DFT results

titanium mononitride (P-6m2) / GGA-PBEsol / total magnetic moment: 0.42 μB per formula unit
NiFe (Pm-3m) / GGA-PBEsol / total magnetic moment: 3.39 μB per formula unit
LiTaSe2 (R-3m) / HSE / total magnetic moment: 0.00 μB per formula unit
Ba3Fe2Ta6O21 (C2/c) / r2SCAN+U / total magnetic moment: 0.00 μB per formula unit
BaReF6 (R-3m) / TM / total magnetic moment: 3.00 μB per formula unit
CsTh2Sb3 (P-3m1) / r2SCAN+rVV10 / total magnetic moment: 0.00 μB per formula unit
V12IrGe3 (Pmmm) / r²SCAN / total magnetic moment: 0.00 μB per formula unit
Li4Ca2MgSi2N6 (C2/m) / r2SCANh / total magnetic moment: 0.00 μB per formula unit